Crystal	System	Functional	Remark	ε(+1/+2) − Ev [eV]	Ec − ε(+1/+2) [eV]	ε(0/+1) − Ev [eV]	Ec − ε(0/+1) [eV]	ε(0/+2) − Ev [eV]	Ec − ε(0/+2) [eV]
O0.5714In0.1429Ga0.1429Zn0.1429 glass	holes trapped by the film itself, site-to-site average	HSE06	this method failed its lab check; a learned potential made the glass	1.28	1.42	0.62	2.07	0.95	1.74